Simulation summary

formula  space group  method  remark  result
AlCuBa₂S₄  Fddd  HSE06  -  cell volume V 1584 Å³; number of formula units Z 8
Cd₂SSe  P3m1  r2SCAN  -  cell volume V 108.6 Å³; number of formula units Z 1; volume per atom 27.16 Å³
BAs (boron arsenide)  P6₃/mmc  GFN1-xTB (tight binding)  -  cell volume V (4 atoms) 68.47 Å³; volume per atom 17.12 Å³
As₃Te₄  R3̄m  r2SCAN+D4  -  cell volume V (hexagonal axes) 563.9 Å³; number of atoms in the cell 21
Al2PAs  P-4m2  PBEsol  -  cell volume V 86.62 Å³; number of formula units Z 1
Nb₈SrO₁₄  Pbam  r2SCAN  -  cell volume V (46 atoms) 566.3 Å³
Na₆GeO  P6̄m2  SevenNet-l3i5 (machine-learned potential)  -  cell volume V 177.4 Å³; number of formula units Z 1
B2 TiPt  Pm-3m  PW91  -  cell volume V (Z = 1) 32.15 Å³
Cs2Rb2IBr3  Cm  PBEsol  -  cell volume V 721.4 Å³; number of atoms in the cell 16
NH3F  R-3m  r2SCAN+D3  -  cell volume V (hexagonal axes, 30 atoms) 236.4 Å³
SiSn  Pm3̄m  MACE-MPA-0 (machine-learned potential)  -  cell volume V 42.79 Å³; number of formula units Z 1
Ti₅Sb₃Se  P6₃/mcm  r2SCAN  -  cell volume V (Z = 2) 331.0 Å³
TaSbO5  Pm  SevenNet-0 (machine-learned potential)  doubtful  cell volume V 99.08 Å³; number of atoms in the cell 7
WNb  P21/m  r2SCAN  -  cell volume V (4 atoms) 67.08 Å³
CuRhHfSi₂  I4̄m2  AM05  -  cell volume V (10 atoms) 142.7 Å³; volume per atom 14.27 Å³
Ni₂Co₂Pd₂Si₃  Amm2  SevenNet-0 (machine-learned potential)  -  cell volume V 219.0 Å³; number of atoms in the cell 18
ZnMgLi₂H₆  R3  vdW-DF2  -  cell volume V (hexagonal axes) 287.1 Å³; number of formula units Z 3
Bi₂Sr₂Ba₄O₁₁  P1  r2SCAN  -  cell volume V 337.1 Å³; number of formula units Z 1
NbAlMg₂O₆  R3  PBEsol  -  cell volume V (hexagonal axes) 302.0 Å³; number of atoms in the cell 30; volume per atom 10.07 Å³
CsTi2P2  I4/mmm  PBE  -  cell volume V (Z = 2) 267.8 Å³
Hf3Ti2TaN6  P63/mmc  r2SCAN  -  cell volume V 259.2 Å³; number of atoms in the cell 24
LiB₂O₂N  I4̄m2  r2SCAN  -  cell volume V 80.04 Å³; number of atoms in the cell 12; volume per atom 6.670 Å³
Ga₃Ru₄Mn  R3̄m  r2SCAN+rVV10  not the ground state  cell volume V (hexagonal axes, 24 atoms) 318.7 Å³; volume per atom 13.28 Å³
Mn₃Ge  P6₃/mmc  MACE-MPA-0 (machine-learned potential)  -  cell volume V 94.94 Å³; number of formula units Z 2